Calculated properties

Within r2SCAN+U, Sr3GdCoO6 (R-3c) is found to have an E_above_hull of 0.0 meV atom⁻¹ and a mass density of 6.24 g cm⁻³.
The (10-14) surface of Zr2GaC (R-3m) (ending in Zr over GaC) was studied in r²SCAN, where its change in distance of the outermost Zr atoms from the slab midplane on relaxation equals 0.01 Å.
Iron substituting for titanium (Fe_Ti) in Nd2Ti2O5S2 (I4/mmm) (in the growth that favours it most) was studied in r2SCAN with HSE06 band edges (remark: further charges may be stable), where its formation energy at the VBM for charge state -1 equals 2.20 eV and its formation energy at the VBM for charge state -2 equals 3.70 eV.
Sc6Ni5Al (Cmmm) was studied in r²SCAN, where its mean Bader atomic volume of scandium equals 11.1 Å³, its mean Bader atomic volume of nickel equals 21.4 Å³ and its mean Bader atomic volume of aluminum equals 20.9 Å³.
CaPdZnGa (R3m) was studied in GGA-PBEsol, where its enthalpy of formation equals -0.53 eV atom⁻¹.
the (01-12) Na2Ba3Ca5B6N12 surface (R-3m) was studied in r²SCAN (remark: may be polar), where its surface energy γ equals 1.50 J m⁻².
Within PET-OMat-S (machine-learned potential), wurtzite MgSe (-4.5% biaxial strain in the (10-10) plane) is found to have a V/N of 25.7 Å3/atom.
Within r²SCAN, CaZrTaIr2 (I-4m2) (remark: metallic, and in good metals electrons carry most of the heat) is found to have a Pugh's ductility index (B/G) of 3.17, a longitudinal sound velocity vL of 4.38 km s⁻¹, a shear-wave speed cs of 2.06 km s⁻¹, a mean sound velocity vm of 2.32 km s⁻¹, a T_Debye of 249 K and a κ_min of 0.61 W/m-K.